Within r2SCAN, intermetallic Fe3CuAl4 [P4/mmm, tetragonal] (remark: the magnetic order is undecided) is found to have a total magnetic moment of 2.4 μB per formula unit.

Bi2Si2O7 [P-1, triclinic] was studied in r2SCAN, where its total magnetic moment equals 0.00 μB per formula unit.